Computed values

[DFT (PBEsol)] Ba4SrTe5 [R-3m]: cell volume V (hexagonal axes) = 1220 Å³, number of formula units Z = 3
[r2SCAN meta-GGA] rutile GeO2 [P42/mnm] (remark: doubtful: the cell isn't fully relaxed): unit-cell volume = 56.08 Å³, number of formula units Z = 2
[PET-OMAD-S (machine-learned potential)] Rb3Cs3Cd6AsP5 [P31m]: volume of the unit cell = 557.4 Å³, number of atoms in the cell = 18, volume per atom = 30.97 Å³
[r2SCAN meta-GGA] CdSe3TeZn3 [Pmm2]: unit cell volume = 204.9 Å³, number of atoms in the cell = 8
[DFT (PBEsol)] Ca4ClPS2 [I4/mmm]: unit cell volume = 369.6 Å³, number of formula units Z = 2
[HSE06 hybrid DFT] Al2As5Ga2In2Sb [P1]: unit-cell volume = 307.3 Å³, number of formula units Z = 1
[r2SCAN meta-GGA] Al3B2P5 [Imm2]: unit-cell volume (20 atoms) = 332.8 Å³
[r2SCAN meta-GGA] YScGe [P-62m]: volume of the unit cell = 207.8 Å³, number of formula units Z = 3
[r2SCAN+rVV10] SSeW [P-3m1]: unit cell volume = 232.2 Å³, number of atoms in the cell = 12, volume per atom = 19.35 Å³
[SevenNet-0 (machine-learned potential)] Cd2MgO3 [Imm2]: conventional cell volume = 184.2 Å³, number of atoms in the cell = 12
[r2SCAN meta-GGA] MoAlO2 [R-3m]: unit-cell volume (hexagonal axes) = 131.9 Å³, number of formula units Z = 3
[r2SCAN meta-GGA] Ir2GaBi2 [P-3m1]: cell volume = 116.9 Å³, number of atoms in the cell = 5, volume per atom = 23.37 Å³
[DFT (PBEsol)] NaO9W3 [P6/mmm]: volume of the unit cell = 179.8 Å³, number of formula units Z = 1
[DFT (PBEsol)] Sc2AgZn [Pmma]: volume of the unit cell = 149.5 Å³, number of atoms in the cell = 8
[DFT (PBEsol)] Cd3Hg5Te10Zn2 [P1]: unit cell volume = 661.4 Å³, number of formula units Z = 1
[HSEsol] spinel FeO4V2: unit-cell volume = 590.2 Å³, number of atoms in the cell = 56
[r2SCAN+rVV10] InGaS3 [P61]: unit cell volume (Z = 6) = 698.4 Å³
[r2SCAN meta-GGA] Cu2Si2Sm [I4/mmm]: unit cell volume = 160.0 Å³, number of formula units Z = 2
[r2SCAN meta-GGA] TiVTc2 [Fm-3m]: unit cell volume (Z = 4) = 226.1 Å³
[r2SCAN+rVV10] As3FePt3Sb3Te2 [P21]: conventional cell volume (Z = 2) = 486.5 Å³
[DFT (PBEsol)] ScBSb2 [Amm2]: unit-cell volume (32 atoms) = 659.7 Å³, volume per atom = 20.62 Å³
[MACE-MPA-0 (machine-learned potential)] hexagonal diamond Si [P63/mmc]: unit-cell volume (4 atoms) = 82.26 Å³
[r2SCAN meta-GGA] AgCu3Pb2S4Se2 [P1]: volume of the unit cell = 278.4 Å³, number of formula units Z = 1
[DFT (PBE)] K2BiNbO6 [Fm-3m]: volume of the unit cell = 561.3 Å³, number of atoms in the cell = 40